Crystal & Symmetry & Method & Result \\
\hline
Ca$_{3}$Pd$_{2}$Sn$_{7}$ & Cmmm & r2SCAN meta-GGA & NN Pd–Sn separation 2.58 angstrom; NN Ca–Sn separation 3.27 angstrom \\
LaMg$_{2}$Sn$_{2}$ & P4/mmm & r2SCAN meta-GGA & mean Bader atomic volume of lanthanum 26.3 Å³; mean Bader atomic volume of magnesium 9.7 Å³; mean Bader atomic volume of tin 44.2 Å³ \\